First-principles data

When SrCaPt$_2$Zn [#44] is calculated with HSE, the near-Fermi-level density of states (DOS, window half-width ≈ 0.2 eV) is 0.363 states/eV per atom. We ran r²SCAN on La$_5$In$_2$Si$_2$ [#64] and found that its In 5p PDOS per atom integrated over occupied states is 2.0, its E$_F$-referenced center of mass of the occupied In 5p partial DOS is -1.10 eV, its Si 3p PDOS per atom integrated over occupied states is 2.9 and its E$_F$-referenced center of mass of the occupied Si 3p partial DOS is -2.02 eV. When LaNi4ZnGa2 [R-3m] is calculated with r²SCAN, the volume-normalized absorption cross section of a small nanosphere in water (400–700 nm) is 23 μm²/μm³ and the volume-normalized absorption cross section of a small nanosphere in water (700–1350 nm) is 4.7 μm²/μm³. We ran r2SCAN+rVV10 shifted to the HSE06 gap on vanadium disulfide (VS$_2$) [#186] and found that its computed blueshift of the absorption onset from the bandgap is 0.25 eV, its threshold energy for direct absorption of 10 per micrometer is 1.33 eV, its direct contribution to the absorption coefficient at 589 nm is 21 per μm and its ideal solar cell efficiency for a 0.5 μm thick absorber with direct absorption only is 17.1 %. When Y$_2$MgCu$_2$ [#15] is calculated with r²SCAN, the ρλ product along the least favorable axis is 20.7 ×10⁻¹⁶ Ω m². We ran r²SCAN on Y5Ge2B8 [P4/mbm] and found that its shear modulus of elasticity is 103 GPa, its E is 244 GPa, its Poisson's coefficient ν is 0.18, its ρ is 5.23 g/cm^3, its bulk modulus B is 124 GPa and its universal anisotropy index (5G_V/G$_R$ + K$_V$/K$_R$ − 6) is 0.17. We ran r2SCAN+U on Y$_2$NiGeO$_6$ [#14] and found that its distance to the convex hull is 0.0 meV/atom and its ρ is 6.15 g/cm^3. When Pt (111) on a SrO (110) (rock salt structure) substrate is calculated with r2SCAN+rVV10 (remark: this method failed a lab check: a work of adhesion's change between two substrates), the work of separation is 1.58 J m-2, the work of adhesion (limited to the metal's work of cohesion) is 1.58 J m-2 and the angle of contact is 104 °. When NdFe3(BO3)4 (neodymium iron borate) [R32] is calculated with r2SCAN+U, the energy offset ΔE to the next same-spin valence band is 0.20 eV. We ran r2SCAN+rVV10 on the (10-2) surface of CaSb2 [P21/m] (ending in Sb over Sb and Ca) and found that its surface relaxation Δz of the outer Sb atoms (relative to the slab center, outward positive) is 0.13 Å. We ran r²SCAN on HfNi$_9$Al$_2$ [#123] and found that its shear modulus of elasticity is 98.8 GPa, its E is 255 GPa, its Poisson's coefficient ν is 0.29, its ρ is 9.15 g/cm^3, its bulk modulus B is 201 GPa and its universal anisotropy index (5G_V/G$_R$ + K$_V$/K$_R$ − 6) is 0.82. When the (100) surface of BaAl2Te4 [P4/nbm] (8.4 Å film) is calculated with PET-OMat-S (machine-learned potential), the surface energy γ is 0.14 J m-2. We ran r2SCAN+U on Zn$_2$NiTeO$_6$ [#15] (remark: without LO-TO splitting) and found that its ω$_{max}$(Γ) is 721 1/cm. We ran HSE on a B-for-N substitution (B$_{N}$) (site 2 of 2) in Ti$_4$AlN$_3$ MAX phase (dopant: B, 4.17%) (remark: doubtful) and found that its total spin moment m$_s$ of the cell is 0.500 μ_B and its largest atomic spin magnetic moment is 0.086 μ_B. We ran r²SCAN on Zr2GaN [P63/mmc] and found that its cell volume per atom is 16.1 Å³ per atom. When NiBF6 [P1] is calculated with r2SCAN+U, the ρ is 2.84 g/cm^3 and the energy relative to competing phases is 30 meV/atom.